Calculated properties

Ca2Cu3Zn4 in Fmmm by r²SCAN -> reflectance at a wavelength of 450 nm 70 %, reflectance at a wavelength of 550 nm 70 %, reflectance at a wavelength of 633 nm 70 %, reflectance at a wavelength of 650 nm 70 %
La2Cu3Ge5 in Ibam by r²SCAN -> reflectance at a wavelength of 450 nm 56 %, reflectance at a wavelength of 550 nm 59 %, reflectance at a wavelength of 633 nm 59 %, reflectance at a wavelength of 650 nm 60 %
Sr3MgGa in Cmcm by r²SCAN -> reflectance at a wavelength of 450 nm 58 %, reflectance at a wavelength of 550 nm 53 %, reflectance at a wavelength of 633 nm 63 %, reflectance at a wavelength of 650 nm 65 %
Cr3Rh2Ru in P4/mmm by r²SCAN -> reflectance at a wavelength of 450 nm 57 %, reflectance at a wavelength of 550 nm 61 %, reflectance at a wavelength of 633 nm 71 %, reflectance at a wavelength of 650 nm 71 %
CoNiSc2 in P4/mmm by r²SCAN -> reflectance at a wavelength of 450 nm 44 %, reflectance at a wavelength of 550 nm 42 %, reflectance at a wavelength of 633 nm 42 %, reflectance at a wavelength of 650 nm 43 %
β-Tb by r²SCAN -> reflectance at a wavelength of 450 nm 50 %, reflectance at a wavelength of 550 nm 47 %, reflectance at a wavelength of 633 nm 46 %, reflectance at a wavelength of 650 nm 46 %
AgAl2Au4Y in R-3m by r²SCAN -> reflectance at a wavelength of 450 nm 51 %, reflectance at a wavelength of 550 nm 67 %, reflectance at a wavelength of 633 nm 74 %, reflectance at a wavelength of 650 nm 76 %
VCrCoSi in F-43m by r²SCAN -> reflectance at a wavelength of 450 nm 68 %, reflectance at a wavelength of 550 nm 52 %, reflectance at a wavelength of 633 nm 51 %, reflectance at a wavelength of 650 nm 52 %
BaHg2Tl2 in P4_2/mnm by r²SCAN -> reflectance at a wavelength of 450 nm 63 %, reflectance at a wavelength of 550 nm 65 %, reflectance at a wavelength of 633 nm 64 %, reflectance at a wavelength of 650 nm 64 %
Hf5OSn3 in P6_3/mcm by r²SCAN -> reflectance at a wavelength of 450 nm 46 %, reflectance at a wavelength of 550 nm 50 %, reflectance at a wavelength of 633 nm 49 %, reflectance at a wavelength of 650 nm 48 %
Cu4GaLa in Cmmm by r²SCAN -> reflectance at a wavelength of 450 nm 45 %, reflectance at a wavelength of 550 nm 52 %, reflectance at a wavelength of 633 nm 68 %, reflectance at a wavelength of 650 nm 70 %
ordered HfGa0.5Al0.5 in P2_1/m by r²SCAN -> reflectance at a wavelength of 450 nm 44 %, reflectance at a wavelength of 550 nm 47 %, reflectance at a wavelength of 633 nm 49 %, reflectance at a wavelength of 650 nm 49 %
BrHPaSe in R3m by r2SCAN+rVV10 -> reflectance at a wavelength of 450 nm 27 %, reflectance at a wavelength of 550 nm 23 %, reflectance at a wavelength of 633 nm 20 %, reflectance at a wavelength of 650 nm 19 %
Hf2IrNZr in Cmcm by r²SCAN -> reflectance at a wavelength of 450 nm 45 %, reflectance at a wavelength of 550 nm 50 %, reflectance at a wavelength of 633 nm 53 %, reflectance at a wavelength of 650 nm 54 %
Fe4Ta3Ti in P4/mmm by r²SCAN -> reflectance at a wavelength of 450 nm 52 %, reflectance at a wavelength of 550 nm 52 %, reflectance at a wavelength of 633 nm 55 %, reflectance at a wavelength of 650 nm 55 %
Fr4Pa3O10 in I4/mmm by r²SCAN -> reflectance at a wavelength of 450 nm 12 %, reflectance at a wavelength of 550 nm 10 %, reflectance at a wavelength of 633 nm 9 %, reflectance at a wavelength of 650 nm 9 %
AuGa3La2Pd4 in P-4m2 by r²SCAN -> reflectance at a wavelength of 450 nm 48 %, reflectance at a wavelength of 550 nm 49 %, reflectance at a wavelength of 633 nm 55 %, reflectance at a wavelength of 650 nm 57 %
Ge2Se3TeY6 in C2/m by r2SCAN+rVV10 -> reflectance at a wavelength of 450 nm 32 %, reflectance at a wavelength of 550 nm 30 %, reflectance at a wavelength of 633 nm 34 %, reflectance at a wavelength of 650 nm 34 %
Mg2PtRh in Fm-3m by r²SCAN -> reflectance at a wavelength of 450 nm 51 %, reflectance at a wavelength of 550 nm 65 %, reflectance at a wavelength of 633 nm 66 %, reflectance at a wavelength of 650 nm 66 %
CaMgBi2 in I4/mmm by r2SCAN+rVV10 -> reflectance at a wavelength of 450 nm 49 %, reflectance at a wavelength of 550 nm 39 %, reflectance at a wavelength of 633 nm 29 %, reflectance at a wavelength of 650 nm 28 %
Au3Mg3Pd2 in Pmmm by r²SCAN -> reflectance at a wavelength of 450 nm 54 %, reflectance at a wavelength of 550 nm 63 %, reflectance at a wavelength of 633 nm 66 %, reflectance at a wavelength of 650 nm 68 %
LaNbRu2Ta in I-4m2 by r²SCAN -> reflectance at a wavelength of 450 nm 51 %, reflectance at a wavelength of 550 nm 52 %, reflectance at a wavelength of 633 nm 53 %, reflectance at a wavelength of 650 nm 53 %
Y4BiPTe2 in P2/m by r2SCAN+rVV10 -> reflectance at a wavelength of 450 nm 30 %, reflectance at a wavelength of 550 nm 30 %, reflectance at a wavelength of 633 nm 28 %, reflectance at a wavelength of 650 nm 28 %
Fe3Ir in Fm-3m by r²SCAN -> reflectance at a wavelength of 450 nm 48 %, reflectance at a wavelength of 550 nm 57 %, reflectance at a wavelength of 633 nm 59 %, reflectance at a wavelength of 650 nm 59 %